Computed values

hybrid DFT (HSE06) run on Ca2OSe (I-42d) finished: conventional cell volume (Z = 4) = 352.7 Å³